According to MACE-MPA-0 (machine-learned potential), Ni3Pt [Fm-3m] has a unit-cell volume (Z = 4) of 197.5 Å³.
At the GGA-PBEsol level, FeCu2Ga4 [I4/mmm] shows a cell volume of 192.2 Å³ and a number of atoms in the cell of 14.
According to PBE+U, ordered PbZr₀.₅Ti₀.₅O₃ [#87] has a unit-cell volume (20 atoms) of 269.3 Å³.
At the MACE-MPA-0 (machine-learned potential) level, Ba₃ReO₆ [#87] shows a unit-cell volume (Z = 2) of 348.3 Å³.
According to DFT-LDA, GeSi₆C [#111] has a unit cell volume of 137.2 Å³ and a number of formula units Z of 1.
At the GGA-PBE level, HfTiRuN3 [P3m1] shows a volume of the conventional unit cell (6 atoms) of 62.46 Å³.
At the GGA-PBEsol level, Sc₄AuIn₃ [#123] shows a volume of the unit cell of 166.6 Å³ and a number of atoms in the cell of 8.
According to GGA-PBE, rock salt yttrium nitride has a volume of the unit cell of 118.0 Å³, a number of atoms in the cell of 8 and a volume per atom of 14.74 Å³.